Computed values

We ran HSE on the (010) surface of CsCuS4 (P2_12_12_1, orthorhombic) (S termination above CuS, from the bulk band edges) and found that its surface ionization energy is 5.55 eV. When karrooite (MgTi2O5) (Cmcm, orthorhombic) (-1.6% (010) biaxial strain) is calculated with r²SCAN (remark: doubtful), the average electron effective mass is 2.12 m_e. When TiZnGa (P-6m2, hexagonal) is calculated with GGA-PBEsol, the lowest optical phonon frequency at Γ (imaginary shown as negative) is 82.52 cm^-1. We ran r2SCAN with HSE06 band edges on interstitial H in Cu2MgSiS4 (Pmn21) and found that its (−1/+1) level relative to the valence band maximum is 1.25 eV and its (−1/+1) level's depth below the conduction band minimum is 1.81 eV. We ran r2SCAN with HSE06 band edges on Si on Zr's site in ZrSiO4 (I41/amd) (in the growth that favours it most) and found that its formation energy at the VBM for charge state +3 is 2.17 eV, its formation energy at the VBM for charge state +1 is 3.42 eV, its formation energy at the VBM for charge state 0 is 4.51 eV, its formation energy at the VBM for charge state -1 is 9.56 eV and its formation energy at the VBM for charge state -2 is 15.00 eV. When RbVF4 (P-62m) is calculated with r2SCAN+U, the formation energy from the elements is -3.19 eV atom⁻¹. When In4C3 (R-3m, rhombohedral) is calculated with MACE-MPA-0 (machine-learned potential), the lowest optical phonon frequency at Γ (imaginary shown as negative) is 51.35 cm^-1. When the (100) surface of SrCaSi (Pnma, orthorhombic) (Sr termination above Ca, from the bulk band edges) is calculated with r²SCAN, the surface electron affinity χ is 1.56 eV. We ran r2SCAN+rVV10 on C4H10N16O8 (P-1) and found that its density of states effective mass for electrons is 7.1 m_e, its Nc at 300 K is 4.7e+20 cm⁻³, its energy difference between the first and second conduction bands is 0.35 eV, its hole eff. mass is 13 m_e, its m*_DOS,h is 9.8 m_e and its valence band effective density of states Nv at 300 K is 7.7e+20 cm⁻³. We ran r²SCAN on Ca4Rh7Bi6 (Im-3m, cubic) and found that its interband part of Im ε(ω) at a photon energy of 0.5 eV is 93, its interband part of Im ε(ω) at a photon energy of 0.75 eV is 40, its interband part of Im ε(ω) at a photon energy of 1 eV is 35, its interband part of Im ε(ω) at a photon energy of 1.25 eV is 25, its interband part of Im ε(ω) at a photon energy of 1.5 eV is 27 and its interband part of Im ε(ω) at a photon energy of 2 eV is 18. When Ba2SeH2 (I4/mmm, tetragonal) (uniaxial [100] strain of +1.6%) is calculated with GGA-PBEsol, the cell volume per atom is 23.4 A^3/atom. When half-Heusler TiNiPb (F-43m, cubic) is calculated with SCAN+rVV10, the cell volume per atom is 17.5 A^3/atom. When La2O2S (0001) [P-3m1] on top of GeF2 (101) [P2_12_12_1] is calculated with r2SCAN+rVV10, the work of separation W_sep is 0.57 J/m², the closest atomic contact across the interface is 1.86 Å and the interfacial dipole is -0.50 eV. We ran r2SCAN+U on tetragonal CuFe2O4 (I4_1/amd, tetragonal) and found that its ρ_calc is 5.35 g cm⁻³ and its signed distance to the hull of all other phases (positive above) is 92 meV per atom. As measured, CuFe2O4 (phase not stated) has a density of 5.41 g/cm³. We ran r2SCAN+rVV10 shifted to the HSE06 gap on Sr2HfTe4 (Pbam, orthorhombic) and found that its refractive index n (λ → ∞) is 2.84, its high-frequency dielectric constant ε∞ is 8.08, its 589 nm refractive index is 3.28, its long-wavelength birefringence is 0.219, its birefringence (λ = 589 nm) is 0.249 and its E_onset (direct absorption, α = 1/μm) is 1.43 eV. We ran r²SCAN on SrMgGa3 (Cmcm) and found that its N(EF) is 0.35 per eV per atom. When RbSF5 (Pnma, orthorhombic) is calculated with r2SCAN shifted to the HSE06 gap, the E_onset (direct absorption, α = 1/μm) is 6.66 eV, the calculated onset–gap separation (E_onset − E_gap) is 0.10 eV, the E_onset (direct absorption, α = 10/μm) is 7.06 eV, the optical absorption coefficient for vertical transitions at a wavelength of 589 nm is 0.00 per μm and the maximum theoretical PV efficiency for a 0.5-micrometer-thick absorber (direct absorption only) is 0.0 %. We ran r²SCAN on Zr2GaSn (P21/m) and found that its number of electrons in occupied 5s states per Sn atom is 1.2, its tin 5s band centre (filled states only, Fermi level at zero) is -8.05 eV, its number of electrons in occupied 5p states per Sn atom is 2.9 and its tin 5p band centre (filled states only, Fermi level at zero) is -2.96 eV. When fluorite-type FeSi2 (+0.5% (111) biaxial strain) is calculated with GGA-PBEsol, the lowest optical phonon frequency at Γ (imaginary shown as negative) is 307.1 cm^-1. We ran r²SCAN on PtPb4 (P4/nbm, tetragonal) and found that its average Bader charge of Pt is -0.99 e and its average Bader charge of Pb is 0.25 e. When Cs2LiCdBr5 (Cmc2_1, orthorhombic) is calculated with r2SCAN+rVV10, the average electron effective mass is 0.48 m_e. We ran r2SCAN with HSE06 band edges on P on S's site in CuPt2S4 (P2/m) (site 4o at 0.28 0.27 0.23, in the growth that favours it most) and found that its formation energy at the VBM for charge state 0 is 1.73 eV and its formation energy at the VBM for charge state -1 is 1.76 eV. When SrHf(BO3)2 (R-3, rhombohedral) is calculated with r²SCAN, the max. polar LO freq. is 1401 cm^-1. When Cd2ZnS3 (Imm2, orthorhombic) is calculated with r²SCAN, the vibrational Helmholtz energy A_vib at 50 K is 33 meV per atom, the vibrational Helmholtz energy A_vib at 100 K is 29 meV per atom, the vibrational Helmholtz energy A_vib at 298 K is -22 meV per atom, the vibrational Helmholtz energy A_vib at 600 K is -158 meV per atom and the vibrational Helmholtz energy A_vib at 1000 K is -397 meV per atom. We ran GGA-PBEsol on ordered Cd0.75Mg0.25S0.75Se0.25 (R3m, rhombohedral) and found that its reciprocal of the direction-averaged inverse hole effective mass is 0.368 m_e, its isotropic shear modulus μ (Hill approximation) is 16.89 GPa, its aggregate Young's modulus Y (VRH) is 46.16 GPa, its elastic tensor component C11 is 85.49 GPa and its elastic tensor component C12 is 46.12 GPa. We ran r²SCAN on Ag2CuSbS4 (I-42m, tetragonal) and found that its colour parameter L* is 52, its CIELAB a* is 2, its yellowness (b*) is -9 and its colour coordinate C* (CIELAB) is 9. We ran r²SCAN on Ca5AuIn4 (P4/mmm, tetragonal) and found that its resistivity–mean free path product along the worst axis is 18.2 ×10⁻¹⁶ Ω m². We ran r²SCAN on Sr2RuCuN (P4/mmm, tetragonal) (remark: metallic, and in good metals electrons carry most of the heat) and found that its B/G ratio is 1.88, its longitudinal speed of sound is 4.74 km/s, its shear-wave speed cs is 2.65 km/s, its average acoustic velocity is 2.95 km/s, its Debye temperature is 315 K and its lower limit of lattice thermal conductivity is 0.72 W/mK. When positive charge carriers (holes) in langasite-type Sr3Al3TaSi2O14 is calculated with HSE06 with spin–orbit coupling, the Seebeck coefficient α for a doping density of 1e+18/cm³ at 900 K is 810 μV K⁻¹, the Seebeck coefficient α for a doping density of 1e+19/cm³ at 900 K is 612 μV K⁻¹, the Seebeck coefficient α for a doping density of 1e+20/cm³ at 900 K is 413 μV K⁻¹ and the Seebeck coefficient α for a doping density of 1e+21/cm³ at 900 K is 214 μV K⁻¹. We ran r2SCAN+rVV10 and r2SCAN on Cd2Sn2SbP3 (C2) and found that its k²_max (thickness-shear mode) is 0.1 %, its largest thin-film piezoelectric coefficient e31,f is 0.10 C m⁻² and its energy-harvesting figure of merit FOM_max is 0.1 GPa. When YIrB4 (Cmmm, orthorhombic) is calculated with r²SCAN, the Y-site Vzz is 1.21 ×10²¹ V/m². We ran r²SCAN on YNiZn3 (P21/m) and found that its calculated E_gap is 0.00 eV.